Calculated properties

Within r²SCAN, SrSiF [R-3m, no. 166] is found to have a strontium electric field gradient (Vzz) of -1.63 ×10²¹ V/m², a strontium electric field gradient (EFG) asymmetry parameter of 0.00, a magnitude of the Sr quadrupole coupling constant of 12.0 MHz, a highest pure quadrupole resonance frequency of strontium of 2.00 MHz, a silicon electric field gradient (Vzz) of -3.99 ×10²¹ V/m² and a silicon electric field gradient (EFG) asymmetry parameter of 0.00.
Within r²SCAN, Co2AlB2 [P4/mbm, no. 127] is found to have a cobalt electric field gradient (Vzz) of 6.09 ×10²¹ V/m², a cobalt electric field gradient (EFG) asymmetry parameter of 0.64, a magnitude of the Co quadrupole coupling constant of 61.9 MHz, a highest pure quadrupole resonance frequency of cobalt of 12.7 MHz, an aluminum electric field gradient (Vzz) of 0.27 ×10²¹ V/m² and an aluminum electric field gradient (EFG) asymmetry parameter of 0.73.
Within r²SCAN, MgIr2Si2 [I4/mmm, no. 139] is found to have a magnesium electric field gradient (Vzz) of 1.65 ×10²¹ V/m², a magnesium electric field gradient (EFG) asymmetry parameter of 0.00, a magnitude of the Mg quadrupole coupling constant of 7.94 MHz, a highest pure quadrupole resonance frequency of magnesium of 2.38 MHz, a silicon electric field gradient (Vzz) of -2.00 ×10²¹ V/m² and a silicon electric field gradient (EFG) asymmetry parameter of 0.00.
Ca3Y3MgSe8 [R-3m, no. 166] was studied in r²SCAN+rVV10, where its calcium electric field gradient (Vzz) equals 0.66 ×10²¹ V/m², its calcium electric field gradient (EFG) asymmetry parameter equals 0.72, its magnitude of the Ca quadrupole coupling constant equals 0.649 MHz, its highest pure quadrupole resonance frequency of calcium equals 0.131 MHz, its yttrium electric field gradient (Vzz) equals 2.45 ×10²¹ V/m² and its yttrium electric field gradient (EFG) asymmetry parameter equals 0.43.
Within r²SCAN, La2FeAuN [P4/mmm, no. 123] is found to have a lanthanum electric field gradient (Vzz) of -20.5 ×10²¹ V/m², a lanthanum electric field gradient (EFG) asymmetry parameter of 0.30, a magnitude of the La quadrupole coupling constant of 102 MHz, a highest pure quadrupole resonance frequency of lanthanum of 21.7 MHz, an iron electric field gradient (Vzz) of -6.81 ×10²¹ V/m² and an iron electric field gradient (EFG) asymmetry parameter of 0.05.
BaRhAl2 [Cmcm, no. 63] was studied in r²SCAN, where its aluminum electric field gradient (Vzz) equals 3.61 ×10²¹ V/m², its aluminum electric field gradient (EFG) asymmetry parameter equals 0.07, its magnitude of the Al quadrupole coupling constant equals 12.8 MHz and its highest pure quadrupole resonance frequency of aluminum equals 3.83 MHz.
BaSb2Xe5F22 [Fmmm, no. 69] was studied in r²SCAN, where its barium electric field gradient (Vzz) equals 4.69 ×10²¹ V/m², its barium electric field gradient (EFG) asymmetry parameter equals 0.40, its magnitude of the Ba quadrupole coupling constant equals 26.8 MHz, its highest pure quadrupole resonance frequency of barium equals 13.7 MHz, its antimony electric field gradient (Vzz) equals 4.13 ×10²¹ V/m² and its antimony electric field gradient (EFG) asymmetry parameter equals 0.06.
Within r²SCAN, SrRu2GeN [Cmcm, no. 63] is found to have a nitrogen electric field gradient (Vzz) of -2.14 ×10²¹ V/m², a nitrogen electric field gradient (EFG) asymmetry parameter of 0.61, a magnitude of the N quadrupole coupling constant of 1.06 MHz and a highest pure quadrupole resonance frequency of nitrogen of 0.957 MHz.
Within r²SCAN+U, Rb2MoCl2F4 [C2/m, no. 12] is found to have a rubidium electric field gradient (Vzz) of -3.01 ×10²¹ V/m², a rubidium electric field gradient (EFG) asymmetry parameter of 0.94, a magnitude of the Rb quadrupole coupling constant of 9.71 MHz, a highest pure quadrupole resonance frequency of rubidium of 5.52 MHz, a molybdenum electric field gradient (Vzz) of -5.78 ×10²¹ V/m² and a molybdenum electric field gradient (EFG) asymmetry parameter of 0.86.
CaCuPuSe3 [Cmcm, no. 63] was studied in r²SCAN, where its calcium electric field gradient (Vzz) equals -1.52 ×10²¹ V/m², its calcium electric field gradient (EFG) asymmetry parameter equals 0.46, its magnitude of the Ca quadrupole coupling constant equals 1.50 MHz, its highest pure quadrupole resonance frequency of calcium equals 0.314 MHz, its copper electric field gradient (Vzz) equals 1.05 ×10²¹ V/m² and its copper electric field gradient (EFG) asymmetry parameter equals 0.82.
Sc3Hf3FeTe2 [Amm2, no. 38] was studied in r²SCAN, where its iron electric field gradient (Vzz) equals 4.63 ×10²¹ V/m², its iron electric field gradient (EFG) asymmetry parameter equals 0.62, its tellurium electric field gradient (Vzz) equals -12.2 ×10²¹ V/m² and its tellurium electric field gradient (EFG) asymmetry parameter equals 0.17.
Within r²SCAN+rVV10, Sr4SbPO [I4mm, no. 107] is found to have an oxygen electric field gradient (Vzz) of 2.78 ×10²¹ V/m², an oxygen electric field gradient (EFG) asymmetry parameter of 0.00, a magnitude of the O quadrupole coupling constant of 1.72 MHz and a highest pure quadrupole resonance frequency of oxygen of 0.517 MHz.
TlCu2Te2 [I4/mmm, no. 139] was studied in r²SCAN, where its thallium electric field gradient (Vzz) equals -0.49 ×10²¹ V/m², its thallium electric field gradient (EFG) asymmetry parameter equals 0.00, its copper electric field gradient (Vzz) equals 0.81 ×10²¹ V/m², its copper electric field gradient (EFG) asymmetry parameter equals 0.00, its magnitude of the Cu quadrupole coupling constant equals 4.33 MHz and its highest pure quadrupole resonance frequency of copper equals 2.17 MHz.
Ca2RhZn [P21/m, no. 11] was studied in r²SCAN, where its rhodium electric field gradient (Vzz) equals 3.20 ×10²¹ V/m², its rhodium electric field gradient (EFG) asymmetry parameter equals 0.71, its zinc electric field gradient (Vzz) equals 6.17 ×10²¹ V/m², its zinc electric field gradient (EFG) asymmetry parameter equals 0.87, its magnitude of the Zn quadrupole coupling constant equals 18.2 MHz and its highest pure quadrupole resonance frequency of zinc equals 4.92 MHz.
Within r²SCAN, orthorhombic BaNi2P4 is found to have a barium electric field gradient (Vzz) of -5.36 ×10²¹ V/m², a barium electric field gradient (EFG) asymmetry parameter of 0.93, a magnitude of the Ba quadrupole coupling constant of 30.6 MHz, a highest pure quadrupole resonance frequency of barium of 17.4 MHz, a nickel electric field gradient (Vzz) of -1.75 ×10²¹ V/m² and a nickel electric field gradient (EFG) asymmetry parameter of 0.90.
Within r²SCAN, Ni2Ge [P63/mmc] is found to have a germanium electric field gradient (Vzz) of 8.63 ×10²¹ V/m², a germanium electric field gradient (EFG) asymmetry parameter of 0.00, a magnitude of the Ge quadrupole coupling constant of 40.9 MHz and a highest pure quadrupole resonance frequency of germanium of 6.82 MHz.
Within r²SCAN+U+rVV10, CrSn2F6 [C2/c, no. 15] is found to have a chromium electric field gradient (Vzz) of 8.07 ×10²¹ V/m², a chromium electric field gradient (EFG) asymmetry parameter of 0.21, a magnitude of the Cr quadrupole coupling constant of 29.3 MHz, a highest pure quadrupole resonance frequency of chromium of 14.7 MHz, a tin electric field gradient (Vzz) of -21.2 ×10²¹ V/m² and a tin electric field gradient (EFG) asymmetry parameter of 0.31.
Within r²SCAN, Ti9In3O2 [C2, no. 5] is found to have an oxygen electric field gradient (Vzz) of 0.93 ×10²¹ V/m², an oxygen electric field gradient (EFG) asymmetry parameter of 0.46, a magnitude of the O quadrupole coupling constant of 0.578 MHz and a highest pure quadrupole resonance frequency of oxygen of 0.167 MHz.
Within r²SCAN, CoIr3 [Pmm2, no. 25] is found to have a cobalt electric field gradient (Vzz) of 0.67 ×10²¹ V/m², a magnitude of the Co quadrupole coupling constant of 6.75 MHz and a highest pure quadrupole resonance frequency of cobalt of 1.43 MHz.
Sr2Be2SnO6 [R-3m, no. 166] was studied in r²SCAN, where its strontium electric field gradient (Vzz) equals 5.92 ×10²¹ V/m², its strontium electric field gradient (EFG) asymmetry parameter equals 0.00, its magnitude of the Sr quadrupole coupling constant equals 43.7 MHz, its highest pure quadrupole resonance frequency of strontium equals 7.28 MHz, its beryllium electric field gradient (Vzz) equals 1.32 ×10²¹ V/m² and its beryllium electric field gradient (EFG) asymmetry parameter equals 0.00.
Na16Ba6N [Im-3m] was studied in r²SCAN, where its barium electric field gradient (Vzz) equals -11.9 ×10²¹ V/m², its barium electric field gradient (EFG) asymmetry parameter equals 0.00, its magnitude of the Ba quadrupole coupling constant equals 68.0 MHz, its highest pure quadrupole resonance frequency of barium equals 34.0 MHz and its nitrogen electric field gradient (Vzz) equals 0.00 ×10²¹ V/m².
Within r²SCAN, BaPbPdF6 [Aea2, no. 41] is found to have a barium electric field gradient (Vzz) of -1.64 ×10²¹ V/m², a barium electric field gradient (EFG) asymmetry parameter of 0.44, a magnitude of the Ba quadrupole coupling constant of 9.36 MHz, a highest pure quadrupole resonance frequency of barium of 4.83 MHz, a lead electric field gradient (Vzz) of 6.30 ×10²¹ V/m² and a lead electric field gradient (EFG) asymmetry parameter of 0.78.
Within r²SCAN, KNa4SbO5 [C2/m] is found to have a potassium electric field gradient (Vzz) of -9.04 ×10²¹ V/m², a potassium electric field gradient (EFG) asymmetry parameter of 0.91, a magnitude of the K quadrupole coupling constant of 13.2 MHz, a highest pure quadrupole resonance frequency of potassium of 7.44 MHz, an antimony electric field gradient (Vzz) of 25.9 ×10²¹ V/m² and an antimony electric field gradient (EFG) asymmetry parameter of 0.08.
Cs4PdGe2O7 [P-1] was studied in r²SCAN, where its germanium electric field gradient (Vzz) equals -10.8 ×10²¹ V/m², its germanium electric field gradient (EFG) asymmetry parameter equals 0.43, its magnitude of the Ge quadrupole coupling constant equals 51.0 MHz and its highest pure quadrupole resonance frequency of germanium equals 8.37 MHz.